Simulation summary

crystal & space group & functional & unit cell volume (12 atoms) [Å³] \\
\hline
LiBaSb & Pnma, No. 62 & r2SCAN+rVV10 & 366.0 \\